{"compound": "β-SiC", "method": "HSE06", "electron effective mass [electron masses]": 0.28, "observed": "electron mass = 0.31 m_e (zincblende)"}
{"compound": "Tl3SbO7", "space_group": "Cmcm", "system": "121Sb nuclear gamma resonance (NGR) spectrum", "method": "r²SCAN", "isomer shift against InSb (Sb) [mm/s]": 8.26, "quadrupole coupling (Sb) [mm/s]": -2.72, "field gradient Vzz (Sb) [×10²¹ V/m²]": 6.20, "field gradient's asymmetry (Sb)": 0.39}
{"compound": "ZrNi4Ga2Al", "space_group": "R-3m", "method": "r²SCAN", "width of hyperbolic range [eV]": 0.00, "mean interband ε2 from 800 to 2500 nm": 35}
{"compound": "V2CoNi6", "space_group": "Fmmm", "method": "r²SCAN + SOC", "orbital moments (spins along b, V) [μB]": -0.008, "orbital moments (spins along a, V) [μB]": 0.000}
{"compound": "Ni4Rh3PdAs2P2", "space_group": "Fmm2", "method": "PBEsol+DMFT", "largest lasting moment of a d shell in the paramagnet [μB]": 0.042, "largest instantaneous moment of a d shell [μB]": 1.211, "mass enhancement of the quasiparticles": 1.165}
{"compound": "HfTi2Te6", "space_group": "P-31m", "method": "HSE06", "calculated band gap with spin-orbit coupling [eV]": 0.00}
{"compound": "PbAg2O2", "space_group": "C2/c", "system": "(11-1) surface plane, terminated by half a plane of Ag, with PbO beneath", "method": "r²SCAN", "surface energy [J/m²]": 0.61}
{"compound": "EuGeF6", "space_group": "Fm-3m", "method": "r²SCAN", "bulk over shear modulus": 2.73, "longitudinal sound speed [km/s]": 4.78, "transverse sound speed [km/s]": 2.37, "mean sound speed [km/s]": 2.66, "Debye temperature [K]": 298, "minimum lattice thermal conductivity [W/(m K)]": 0.75}
{"compound": "CeRbCsF6", "space_group": "P-31c", "method": "r²SCAN", "quadrupole coupling size (Rb) [MHz]": 13.1, "highest NQR line (Rb) [MHz]": 6.54, "field gradient Vzz (Ce) [×10²¹ V/m²]": 11.9, "field gradient's asymmetry (Ce)": 0.00, "field gradient Vzz (F) [×10²¹ V/m²]": 2.23, "field gradient's asymmetry (F)": 0.11}
{"compound": "K2AcPuO6", "space_group": "P21/c", "method": "r²SCAN+U", "volume [Å³ per atom]": 17.1}
{"compound": "WV2Nb2", "space_group": "Cmcm", "method": "r²SCAN", "magnetic moment [μB per atom]": 0.00}
{"compound": "SnPdRhMn", "space_group": "I-4m2", "method": "r²SCAN", "magnetic moment [μB per atom]": 0.00}
{"compound": "Ir6NiCr", "space_group": "P4/mmm", "method": "r²SCAN", "Curie temperature [K]": 716, "mean field temperature [K]": 903, "Curie Weiss temperature [K]": 903, "magnon bandwidth [meV]": 372}
{"compound": "TiP2TeSe5", "space_group": "Cc", "method": "r²SCANh", "formation energy [eV per atom]": -0.49}
{"compound": "Ni2NbS3", "space_group": "P21/m", "method": "r²SCAN+rVV10", "plasma frequency [eV]": 1.88, "rms Fermi velocity [×10⁵ m/s]": 2.09, "resistivity times mean free path [×10⁻¹⁶ Ω m²]": 32.4, "lowest plasma frequency [eV]": 0.90, "highest plasma frequency [eV]": 2.84, "resistivity times mean free path along best axis [×10⁻¹⁶ Ω m²]": 15.5}
{"compound": "Te3Se4", "space_group": "C2/m", "system": "at 6 GPa", "method": "PBEsol+D3", "calculated band gap [eV]": 0.00}
{"compound": "PdTi2Mg2", "space_group": "I4/mmm", "method": "HSE06", "calculated band gap [eV]": 0.00}
{"compound": "Ni3FeCa2Ge4", "space_group": "P-4m2", "system": "(001) surface plane, terminated by half a plane of Ca, with Ni beneath", "method": "r²SCAN", "work function [eV]": 2.31}
{"compound": "Ti2Ba3O6", "space_group": "I4/mmm", "method": "PBEsol+DMFT at 600 K", "magnetic ions' share of the states at the poorer edge of the gap by DMFT, taken as 0 if there is no gap or a wide band sets it [%]": 0.00}
{"compound": "cubic quadruple perovskite Mn7SrO12", "system": "(321) surface plane", "method": "r²SCAN", "surface energy [J/m²]": 1.35}
{"compound": "Ag2Pt2Pd5", "space_group": "P-1", "method": "r²SCAN", "calculated band gap [eV]": 0.00}
{"compound": "Sc0.233Zr0.767N", "space_group": "Fm-3m", "system": "random alloy", "method": "r²SCAN", "mixing energy [meV/atom]": -22.9, "interaction parameter [eV per shared site]": -0.256, "density [g/cm³]": 6.60, "volume above Vegard's law [%]": -0.1}
{"compound": "Pt3Eu2Si5", "space_group": "Ibam", "method": "r²SCAN", "unscreened plasma energy of free electrons [eV]": 2.43, "least unscreened plasma energy over polarisations [eV]": 2.07, "lowest plasmon [eV]": 17.21, "plasmonic quality −ε1/ε2 at 633 nm": 0.01, "sunlight absorbed by an opaque piece [%]": 46, "daylight through a 10 nm film [%]": 34}
{"compound": "A15 IrV3", "method": "r²SCAN", "interband ε2 (0.5 eV)": 65, "interband ε2 (0.75 eV)": 88, "interband ε2 (1 eV)": 59, "interband ε2 (1.25 eV)": 48, "interband ε2 (1.5 eV)": 45, "interband ε2 (2 eV)": 40}
{"compound": "SnBa2P2", "space_group": "P21/c", "method": "r²SCAN+rVV10", "nearest neighbours (Sn–P) [Å]": 2.49, "nearest neighbours (Ba–P) [Å]": 3.15}
{"compound": "Ag2TeS", "space_group": "Cmc21", "system": "conduction-band electrons", "method": "HSE06 + SOC", "Seebeck coefficient at 900 K (doping 1e+18 per cm³) [μV/K]": -55, "Seebeck coefficient at 900 K (doping 1e+19 per cm³) [μV/K]": -60, "Seebeck coefficient at 900 K (doping 1e+20 per cm³) [μV/K]": -99, "Seebeck coefficient at 900 K (doping 1e+21 per cm³) [μV/K]": -65}
{"compound": "Ca3AsP", "space_group": "P21/c", "method": "r²SCAN+rVV10", "elastic constant (C44) [GPa]": 25.4, "elastic constant (C55) [GPa]": 22.5, "elastic constant (C66) [GPa]": 26.3, "elastic constant (C15) [GPa]": 1.7, "elastic constant (C25) [GPa]": -1.7, "elastic constant (C35) [GPa]": -5.7}
{"compound": "Sc2Y2Ge2C", "space_group": "I4/mmm", "method": "r²SCAN", "interband ε2 (0.5 eV)": 21, "interband ε2 (0.75 eV)": 19, "interband ε2 (1 eV)": 21, "interband ε2 (1.25 eV)": 18, "interband ε2 (1.5 eV)": 16, "interband ε2 (2 eV)": 19}
{"compound": "CuCoZr2Ge2", "space_group": "P3m1", "method": "r²SCAN", "shear modulus [GPa]": 87.9, "Young's modulus [GPa]": 220, "Poisson ratio": 0.25, "density [g/cm³]": 7.77, "hydrostatic bulk modulus [GPa]": 147, "universal anisotropy index": 0.13}
{"compound": "CuAgS", "space_group": "Cmcm", "system": "conduction-band electrons", "method": "HSE06 + SOC", "highest power factor over relaxation time (600 K) [×10¹⁰ W/(m K² s)]": 57, "highest power factor over relaxation time (900 K) [×10¹⁰ W/(m K² s)]": 90}
{"compound": "Cu2RhNi", "space_group": "P4mm", "method": "r²SCAN + SOC", "orbital moments (spins along c, Ni) [μB]": 0.055, "orbital moments (spins along a, Ni) [μB]": 0.040}
{"compound": "ZnPb6Se7", "space_group": "I4/mmm", "method": "PBEsol", "lowest optical phonon at the zone centre (negative if imaginary) [cm⁻¹]": -115.5}